Computed values

With r²SCAN with spin-orbit coupling in second variation, we obtain for FeNi2 (Cmmm) a r2SCAN orbital moment on the atom with the largest magnetic moment of 0.044 μB.